Calculated properties

compound & symmetry & system & functional & remark & result & measured \\
\hline
ThOS & #129 & valence-band holes & r2SCAN + spin-orbit coupling & - & thermoelectric power at 600 K and a carrier density of 1e+18 cm⁻³ 595 μV/K; thermoelectric power at 600 K and a carrier density of 1e+19 cm⁻³ 398 μV/K; thermoelectric power at 600 K and a carrier density of 1e+20 cm⁻³ 209 μV/K; thermoelectric power at 600 K and a carrier density of 1e+21 cm⁻³ 74 μV/K & - \\
Sr$_{2}$SeF$_{2}$ & #139 & - & r2SCAN & - & energy above the hull (EAH) 49 meV per atom; E$_{coh}$ 5.02 eV/atom; mass density 4.71 g/cm³ & - \\
intermetallic CeZnTl & #194 & - & r2SCAN & - & 5d orbital population per Ce atom (occupied states) 2.3; centroid of the occupied Ce 5d PDOS (E$_{F}$ = 0) -1.93 eV; 4f orbital population per Ce atom (occupied states) 1.2; centroid of the occupied Ce 4f PDOS (E$_{F}$ = 0) -0.44 eV; 3d orbital population per Zn atom (occupied states) 9.9; centroid of the occupied Zn 3d PDOS (E$_{F}$ = 0) -7.35 eV & - \\
iridium arsenide (IrAs$_{3}$) & #204 & - & vdW-DF2 & - & bulk modulus 94 GPa & bulk modulus 150 GPa (skutterudite) \\
intermetallic Ba$_{2}$Mg$_{12}$In$_{7}$ & #147 & - & r2SCAN & elastically unstable & elastic constant C$_{11}$ 47.6 GPa; elastic constant C$_{12}$ 43.5 GPa; elastic constant C$_{13}$ 23.4 GPa; elastic constant C$_{33}$ 65.2 GPa; elastic constant C$_{44}$ 13.5 GPa; elastic constant C$_{14}$ -13.1 GPa & - \\
cubic GaP (100) grown on TiO$_{2}$ (112) (I4$_{1}$/amd) & - & - & r2SCAN+rVV10 & - & work of separation 1.43 J/m2; smallest cross-interface atomic separation 1.94 Å; dipole potential step across the interface 0.52 eV & - \\
Ba$_{2}$Ca$_{2}$BiSbO & #107 & - & HSE06 + spin-orbit coupling & - & S (undoped, 600 K) -4 μV/K; S (undoped, 900 K) -7 μV/K & - \\
lanthanum yttrium iridium germanide (LaYIrGe$_{2}$) & #12 & - & r2SCAN & - & electric field gradient (EFG) V$_{zz}$ at lanthanum nuclei -11.1 ×10²¹ V/m²; η of the EFG at La 0.26; modulus of the lanthanum nuclear quadrupole coupling e²Qq/h 55.1 MHz; highest-frequency La NQR line 11.7 MHz; electric field gradient (EFG) V$_{zz}$ at yttrium nuclei 3.73 ×10²¹ V/m²; η of the EFG at Y 0.85 & - \\
ytterbium zinc antimonide (YbZn$_{2}$Sb$_{2}$) & #164 & - & r2SCAN+rVV10 & - & ε$_{1}$ at 633 nm 17; imaginary part of the dielectric constant at a wavelength of 633 nm 6.8 & - \\
SrFe(AsO$_{4}$)$_{2}$ & #12 & - & r2SCAN+U shifted to the HSE06 gap & - & calculated absorption edge offset above E$_{g}$ 0.04 eV; direct absorption edge (α = 10 μm⁻¹) 2.19 eV; direct absorption coefficient at 589 nm 6.2 per μm; ideal solar cell efficiency for a 0.5 μm thick absorber with direct absorption only 28.1 % & - \\
SrYO2 & C2/m & - & r2SCAN & - & mass density 4.50 g/cm³; energy relative to competing phases 78 meV per atom; E$_{coh}$ 5.99 eV/atom; density of states at the Fermi energy 0.10 per eV per atom & - \\
Na$_{2}$ZnGe$_{2}$S$_{6}$ & #9 & - & r2SCAN & - & energy above the hull (EAH) 0.0 meV per atom; E$_{coh}$ 3.50 eV/atom; mass density 2.91 g/cm³ & density 2.988 g/cm³ (monoclinic, calculated from X-ray cell) \\